Computed values

formula & system & theory & remark & result \\
\hline
amorphous Al$_{3}$NO$_{3}$ & Eu-for-Al substitution (EuAl) & HSE06 hybrid DFT & this method missed its lab check in oxides; a learned potential made the glass & standard deviation over sites of the vertical level above valence band (charge 0 to -1) 0.52 eV; standard deviation over sites of the vertical level above valence band (charge -1 to 0) 0.46 eV \\
amorphous SiO$_{2}$ & Ag-for-Si substitution (AgSi) & HSE06 hybrid DFT & this method missed its lab check; a learned potential made the glass; HSE06 spreads holes too much in silica & standard deviation over sites of the vertical level above valence band (charge -1 to 0) 0.15 eV; standard deviation over sites of the vertical level above valence band (charge -1 to -2) 0.55 eV; standard deviation over sites of the vertical level above valence band (charge -2 to -1) 0.34 eV \\